Calculated properties

Q: What does PBEsol give for Nb6RhPt (Pm-3)?
A: The cell volume V is 133.9 Å³ and the number of formula units Z is 1.